K4GeSe4 (space group P-43m); HSEsol; unit cell volume (9 atoms): 287.0 Å³
Co12Ni17 (space group I-43m); r²SCAN; unit cell volume (Z = 2): 626.4 Å³
In3W5O15 (space group P4/mbm); r²SCAN; unit cell volume: 598.0 Å³; number of atoms in the cell: 46
stishovite (silica); rigid-ion Morse (force field); unit cell volume: 50.12 Å³; number of formula units Z: 2
CoPt2Cu4 (space group Immm); PBEsol; unit cell volume: 174.0 Å³; number of atoms in the cell: 14; volume per atom: 12.43 Å³
Tl4BrCl3 (space group Pm-3m); MACE-MPA-0 (machine-learned potential); unit cell volume: 288.2 Å³; number of formula units Z: 1
In2SSe2 (space group C2/m); rVV10; unit cell volume: 561.6 Å³; number of atoms in the cell: 20
Cd2Pb2AsP2Sb (space group C2); PBEsol; unit cell volume: 468.9 Å³; number of formula units Z: 2; volume per atom: 29.30 Å³
CuZnGa2 (space group Cmcm); PET-MAD-S 1.6 (machine-learned potential); unit cell volume (Z = 4): 247.6 Å³
tantalum pentoxide (Ta2O5) (space group I4/mmm); LDA; unit cell volume (14 atoms): 259.5 Å³
Ir2NiGa (space group P4/mmm); r²SCAN; unit cell volume (Z = 1): 52.14 Å³
CaPd4Sn2 (space group I4/mcm); r²SCAN; unit cell volume: 548.0 Å³; number of atoms in the cell: 28; volume per atom: 19.57 Å³
magnetite (Fe3O4) (space group Fd-3m); r²SCAN; unit cell volume: 583.0 Å³; number of atoms in the cell: 56
CoNi3Si8 (space group C2/m); r²SCAN; unit cell volume (Z = 2): 305.8 Å³
EuGe2-type strontium digermanide; optB86b-vdW; unit cell volume (Z = 1): 75.63 Å³
VPtTe4 (space group P2/m); LDA; unit cell volume: 149.0 Å³; number of atoms in the cell: 6
CuGa5Se8 (space group P-42m); r²SCAN; unit cell volume (14 atoms): 334.6 Å³
D03 triiron silicide; PBE; unit cell volume: 175.8 Å³; number of atoms in the cell: 16; volume per atom: 10.99 Å³
ZrGa2Al3 (space group P-4m2); r2SCAN+SOC; unit cell volume: 108.0 Å³; number of atoms in the cell: 6
La6PdGa2 (space group P-62m); r²SCAN; unit cell volume (9 atoms): 267.7 Å³
VZn3 (space group Pm-3m); PBEsol; unit cell volume: 53.39 Å³; number of atoms in the cell: 4; volume per atom: 13.35 Å³
CrGaS3 (space group Cmc21); optPBE-vdW; unit cell volume: 400.1 Å³; number of atoms in the cell: 20
SnZnSe2 (space group P3m1); BEEF-vdW; unit cell volume: 250.3 Å³; number of atoms in the cell: 8; volume per atom: 31.28 Å³
ScPt2Al (space group Cmcm); PBE; unit cell volume (16 atoms): 260.3 Å³